Computed values

monoclinic K3Eu(PO4)2 in P21/m, no. 11 by r2SCAN -> μ_Eu 5.97 Bohr magnetons
cubic MgSc$_3$O in Pm$\bar{3}$m by r2SCAN -> modulus of elasticity in shear 67.8 GPa, elastic modulus 163 GPa, Poisson's ratio ν 0.20, volumetric mass density 3.24 g cm⁻³, bulk modulus B 90.3 GPa, universal elastic anisotropy index 0.20
orthorhombic Ca$_3$SiO(100)/cubic ZnSe(110) interface by r²SCAN+rVV10 with HSE06 band edges -> VBM of Ca$_3$SiO relative to ZnSe 1.33 eV, CBM of Ca$_3$SiO relative to ZnSe -0.455 eV
orthorhombic LiSb$_3$O$_4$Br$_2$ in Amm2 by r2SCAN -> elastic constant C$_{11}$ 171 GPa, elastic constant C$_{12}$ 19.4 GPa, elastic constant C$_{13}$ 24.1 GPa, elastic constant C$_{22}$ 168 GPa, elastic constant C$_{23}$ 22.8 GPa, elastic constant C$_{33}$ 59.1 GPa
tetragonal MoV$_2$Si in P4$_2$/mmc, neutral vacancy on the Mo sublattice (v$_{\mathrm{Mo}}$), periodic cell with 32 atoms by PBEsol (remark: doubtful: the average over energy may be far from the value at the Fermi level itself, and can even change the other way) -> DOS within ~0.4 eV of E$_F$ 0.819 states/eV per atom
orthorhombic BiLi$_3$O$_4$ in Pnma by HSE06 -> computed E$_{gap}$ 2.95 eV
tetragonal WAlSr$_2$O$_6$ in I4/mmm by r²SCAN+U -> average second-order on-site IFC of Sr atoms 108 N/m, average second-order on-site IFC of Al atoms 278 N/m, average second-order on-site IFC of W atoms 607 N/m, average second-order on-site IFC of O atoms 213 N/m
Cu2SnS3 in Cmc21 by r2SCAN (remark: without LO-TO splitting) -> highest phonon wavenumber at q = 0 (without LO–TO splitting) 358 cm-1
monoclinic Nb$_6$CS$_2$ in P2$_1$/c by r2SCAN -> spectral width of the indefinite-permittivity range 0.00 eV, mean imaginary dielectric constant ε₂ due to interband transitions at wavelengths of 800 to 2500 nm 57
Sb(SH)S in Pnma by HSE06 -> computed minimum direct energy gap 2.72 eV
monoclinic lithium titanium pyrophosphate (LiTiP$_2$O$_7$) in P2$_1$ by r²SCAN+U -> elastic constant C$_{46}$ -14.7 GPa
monoclinic ZnPd$_2$Sr$_4$ in Cm by r2SCAN -> 4d-projected local density of states at the Fermi level per eV per strontium atom 0.48, 4d-projected local density of states at the Fermi level per eV per palladium atom 0.070, 3d-projected local density of states at the Fermi level per eV per zinc atom 0.004
CoRh2IrO8 in P2/m by r²SCAN+U -> mean Bader charge on cobalt atoms 1.60 e, mean Bader charge on rhodium atoms 1.70 e, mean Bader charge on iridium atoms 2.08 e, mean Bader charge on oxygen atoms -0.88 e
monoclinic VMg$_3$O$_4$ in P2/c, -1.2% isotropic strain within the (100) plane by r²SCAN+rVV10 -> computed E$_{gap}$ 2.29 eV
cubic Tl$_3$Ac in Pm$\bar{3}$m by r2SCAN -> principal EFG component V$_{zz}$ at the Ac site 0.00 ×10²¹ V/m², principal EFG component V$_{zz}$ at the Tl site 27.9 ×10²¹ V/m², Tl-site field-gradient asymmetry parameter 0.00
bilayer with MoTe$_2$ on top of PtSeTe by r²SCAN+rVV10 with HSE06 band edges (remark: this method failed a lab check: barrier for holes) -> VBM of PtSeTe relative to MoTe$_2$ 0.301 eV
tetragonal Al$_2$AuPt$_2$Ru in P$\bar{4}$m2, cell parameters taken from RuPt$_2$CuAl$_2$ by PBEsol -> DOS within ~0.2 eV of E$_F$ 0.635 states/eV per atom, isotropically averaged Drude plasma energy 3.196 eV, intraband plasma frequency ω$_p$ (E ∥ ab) 3.643 eV, bare c-axis plasma frequency ω$_p$,c 2.027 eV, ρ$_{0λ}$ averaged over transport directions 19.15 10⁻¹⁶ Ω m², ρ$_{0λ}$ within the basal plane 14.98 10⁻¹⁶ Ω m²
BeCd2Zn5S8 in R3m by HSE06 -> computed E$_{gap}$ 2.71 eV
trigonal HfMnBr$_6$ in P$\bar{3}$1c by HSE06 -> maximum magnitude of the atomic-sphere moment μ(Mn) 4.55 Bohr magnetons
Zn2SnO4 in Cmmm, Sn on Zn's site by HSE06 (remark: further charges may be stable) -> (1+/2+) charge transition level above the VBM 2.44 eV, (1+/2+) charge transition level below the CBM 0.05 eV, (0/1+) charge transition level above the VBM 2.47 eV, donor ionization energy (0/1+) 0.01 eV
monoclinic C$_3$H$_5$BrCuN$_3$S in P2$_1$/c by r²SCAN+rVV10 -> Cu 3d orbital occupancy per atom 9.8, Cu 3d-band center vs. VBM (occupied states) -1.23 eV, C 2p orbital occupancy per atom 2.4, C 2p-band center vs. VBM (occupied states) -6.86 eV, N 2p orbital occupancy per atom 2.9, N 2p-band center vs. VBM (occupied states) -6.48 eV
trigonal WCrN$_2$ in P$\bar{3}$m1 by r2SCAN -> volumetric mass density 11.61 g cm⁻³, signed distance to the hull of all other phases (positive above) 141 meV/atom, cohesive energy 5.79 eV/atom, D(E$_F$) 0.28 per eV per atom
tetragonal AlMnN$_2$(112) slab in I$\bar{4}$2d by r2SCAN -> specific surface energy 1.63 J/m2
NiAsSe in P213 by r²SCAN+rVV10, with independent particles -> film extinction coefficient at 248 nm 2.33, film RI at 248 nm 1.85
triclinic AlAg$_2$AsS$_4$ in P1 by r2SCAN -> average volume per atom 22.6 A^3/atom
AlAs0.0625Sb0.9375/Al0.5Ga0.5Sb on GaSb(001) by HSE06+SOC -> CBM of Al$_{0.5}$Ga$_{0.5}$Sb relative to AlAs$_{0.0625}$Sb$_{0.9375}$ -0.051 eV, VBM of AlAs$_{0.0625}$Sb$_{0.9375}$ relative to Al$_{0.5}$Ga$_{0.5}$Sb -0.267 eV, computed band gap of AlAs$_{0.0625}$Sb$_{0.9375}$ 1.502 eV, computed band gap of Al$_{0.5}$Ga$_{0.5}$Sb 1.184 eV
orthorhombic Ni$_2$NbTi in Pmmn by r2SCAN -> formation energy per atom -0.26 eV/atom
monoclinic Al$_4$Ga$_3$Ta$_2$ in C2/m by r2SCAN -> density of states at the Fermi energy including spin-orbit interaction 0.34 per eV per atom
rhombohedral ordered Ga$_{0.5}$Al$_{1.5}$O$_3$ in R$\bar{3}$, vacancy on the Al sublattice (V$_{\mathrm{Al}}$), 6c (0, 0, 0.43) by r²SCAN with HSE06 band edges -> photoluminescence linewidth at room temperature for recombination of a conduction-band electron with the defect in charge state -2 0.81 eV
tellurobismuthite (dibismuth tritelluride) by r²SCAN+D4 -> barrier height for layer gliding 2.35 meV/Å^2, barrier height for layer gliding (at the higher-barrier gap where there are two) 2.35 meV/Å^2
rhombohedral TeSe$_2$ in R$\bar{3}$m by r²SCAN+rVV10 (remark: without LO-TO splitting) -> highest phonon wavenumber at q = 0 (without LO–TO splitting) 226 cm-1
rhombohedral AlCdAsSe in R3m by HSE06+D3 -> computed minimum direct energy gap 2.16 eV, volumetric mass density 4.98 g cm⁻³, signed distance to the hull of all other phases (positive above) 13 meV/atom